DFT results

r2SCAN+rVV10 run on orthorhombic Rb₂GeP₂ in #72 finished: lattice thermal conductivity along the most conductive direction at 300 K (BTE, r2SCAN) = 3.40 W m⁻¹ K⁻¹